Calculations on Co2MnFe (P4/mmm) with r²SCAN+rVV10 yield a volume of the conventional unit cell of 45.51 Å³ and a number of atoms in the cell of 4.
Calculations on ordered In0.4Ga0.6P0.2Sb0.8 (R3m) with PW91 yield a volume of the conventional unit cell (hexagonal axes) of 933.8 Å³ and a number of atoms in the cell of 30.
With r2SCAN, we obtain for Ge2Te3 (C2/m) a volume of the conventional unit cell (20 atoms) of 764.4 Å³.
Calculations on Lu2Mn6O9 (Cmc21) with r²SCAN+U yield a volume of the conventional unit cell (Z = 4) of 789.5 Å³.
With optB86b-vdW, we obtain for K2Mn(SO4)2·2H2O (P-1) a volume of the conventional unit cell of 447.3 Å³ and a number of atoms in the cell of 38.
Calculations on K2NaAs (F-43m) with LDA yield a volume of the conventional unit cell (16 atoms) of 420.3 Å³.
Calculations on LiSb3O4Br2 (Amm2) with HSE06 yield a volume of the conventional unit cell of 351.9 Å³ and a number of formula units Z of 2.
Calculations on Sr2HfSnO6 (P4/mmm) with PBE yield a volume of the conventional unit cell of 140.8 Å³, a number of formula units Z of 1 and a volume per atom of 14.08 Å³.
With PET-OMat-S (machine-learned potential), we obtain for InGaNAs (P3m1) a volume of the conventional unit cell (4 atoms) of 78.06 Å³.
Calculations on ScGe (Cmcm) with PBEsol yield a volume of the conventional unit cell (Z = 4) of 148.7 Å³.
Calculations on LiScSe2 (R-3m) with r2SCAN yield a volume of the conventional unit cell (hexagonal axes) of 247.6 Å³ and a number of formula units Z of 3.
Calculations on PbCdCl4 (I41/amd) with r²SCAN+rVV10 yield a volume of the conventional unit cell (24 atoms) of 608.2 Å³.
With r2SCAN, we obtain for Pd8Ge (I4/mmm) a volume of the conventional unit cell (18 atoms) of 266.6 Å³.
With PBE, we obtain for PtAuCu6 (Fm-3m) a volume of the conventional unit cell (Z = 4) of 426.3 Å³ and a volume per atom of 13.32 Å³.
With PBEsol, we obtain for ScAlP2 (P3m1) a volume of the conventional unit cell of 91.56 Å³ and a number of atoms in the cell of 4.
Calculations on Y3ScO6 (Ia-3) with r²SCAN+rVV10 yield a volume of the conventional unit cell (80 atoms) of 1123 Å³.